Simulation summary

the study of a defect in HSE06 (with r2SCAN+rVV10's lattice and size correction) predicts that Mn at the P position in monoclinic P4O3S6 [No. 11] has a donor level below the CBM (HSE06) of 3.63 eV, an acceptor transition level of the defect above the valence band maximum (HSE06) of 1.52 eV and a min(ET − EV, EC − ET) for the deepest defect level in HSE06 of 1.52 eV.
the study of a defect in HSE06 (with r2SCAN+rVV10's lattice and size correction) gives V on Bi's site in Bi2SnS4 [R-3m] a donor level below the CBM (HSE06) of 0.72 eV, an acceptor transition level of the defect above the valence band maximum (HSE06) of 0.74 eV and a min(ET − EV, EC − ET) for the deepest defect level in HSE06 of 0.30 eV.